Computed values

At the r²SCAN+rVV10 with HSE06 band edges level, R-3 ZnSnF6(01-12) on F-43m BN(110) shows a valence offset (film less substrate) of -3.14 eV and a conduction offset (film less substrate) of -2.60 eV.

At the r²SCAN+rVV10 with HSE06 band edges level, cubic SrF2(111) deposited on PbFCl-type NdOCl(001), lattice match 2 (remark: 4f levels left out) shows a valence offset (film less substrate) of -1.43 eV and a conduction offset (film less substrate) of 1.71 eV.

At the r²SCAN+rVV10 with HSE06 band edges level, tetragonal KInTe2(110) deposited on cubic Cs2PtCl6(111) shows a valence offset (film less substrate) of 2.56 eV and a conduction offset (film less substrate) of 1.02 eV.

According to r²SCAN+rVV10 with dielectric-dependent hybrid r²SCAN band edges, F-43m ZnTe(100) on P-4m2 InGaAs2(001) [zincblende (100)], fit 4 (remark: not checked against measurements) has a valence offset (film less substrate) of -0.05 eV and a conduction offset (film less substrate) of 1.66 eV.

At the r²SCAN+rVV10 with HSE06 band edges level, F-43m ZnS(110) on Fm-3m CaTe(100) shows a valence offset (film less substrate) of -1.41 eV and a conduction offset (film less substrate) of -0.03 eV.

At the r²SCAN+rVV10 with HSE06 band edges level, orthorhombic Bi2TeO6(010) deposited on tetragonal Ga2AsP(001) [zincblende (100)] shows a valence offset (film less substrate) of -1.21 eV and a conduction offset (film less substrate) of 0.00 eV.

According to r²SCAN+rVV10 with HSE06 band edges, I4/mmm Li2CN2(101) on P-6m2 InSe(0001) has a valence offset (film less substrate) of 0.377 eV and a conduction offset (film less substrate) of 4.19 eV.

According to r²SCAN+rVV10 with HSE06 band edges, orthorhombic Ag2BaSnSe4(001) deposited on monoclinic BiVO4(010) has a valence offset (film less substrate) of 2.53 eV and a conduction offset (film less substrate) of 0.260 eV.

At the r²SCAN+rVV10 with HSE06 band edges level, cubic CuBr(110) deposited on monoclinic Ga2O3(100) shows a valence offset (film less substrate) of 2.70 eV and a conduction offset (film less substrate) of 0.72 eV.

At the r²SCAN+rVV10 with HSE06 band edges level, orthorhombic SiS2(010) deposited on tetragonal AlInP2(001) [zincblende (100)] shows a valence offset (film less substrate) of -2.38 eV and a conduction offset (film less substrate) of -0.69 eV.

At the r²SCAN+rVV10 with HSE06 band edges level, pyrochlore Ca2Ta2O7(110) deposited on cubic HfO2(110) shows a valence offset (film less substrate) of 0.691 eV and a conduction offset (film less substrate) of -1.03 eV.

At the r²SCAN+rVV10 with HSE06 band edges level, Cc Cu2SiSe3(010) on I4/mmm Na3PaF8(110) shows a valence offset (film less substrate) of 5.07 eV and a conduction offset (film less substrate) of 0.178 eV.

According to r²SCAN+rVV10 with HSE06 band edges, hexagonal BeO(10-10) deposited on trigonal SrMg2As2(10-11) has a valence offset (film less substrate) of -4.51 eV and a conduction offset (film less substrate) of 3.23 eV.

At the r²SCAN+rVV10 with HSE06 band edges level, orthorhombic RuSb2(101) deposited on tetragonal BaTe2(112) shows a valence offset (film less substrate) of 0.17 eV and a conduction offset (film less substrate) of -0.39 eV.

According to r²SCAN+rVV10 with dielectric-dependent hybrid r²SCAN band edges, tetragonal AlGaAs2(100) [zincblende (110)] deposited on cubic SiGe(110) (remark: not checked against measurements) has a valence offset (film less substrate) of -0.75 eV and a conduction offset (film less substrate) of 0.09 eV.

According to r²SCAN+rVV10 with HSE06 band edges, tetragonal LaCuOSe(100) deposited on orthorhombic LaAsTe(001) has a valence offset (film less substrate) of -0.88 eV and a conduction offset (film less substrate) of 1.29 eV.